BaFe₂O₈P₂ (space group P1, No. 1) by r²SCAN+U and HSE06 => strongest infrared line 1088 cm-1, strongest infrared line's intensity 1513 km/mol, total infrared intensity 8572 km/mol, highest polar longitudinal frequency 1171 cm-1
HfIr₂LaZr (space group I4̄m2, No. 119) by DFT-r2SCAN => field gradient Vzz (La) 8.03 ×10²¹ V/m², field gradient's asymmetry (La) 0.00, quadrupole coupling size (La) 40.0 MHz, highest NQR line (La) 8.58 MHz, field gradient's asymmetry (Hf) 0.00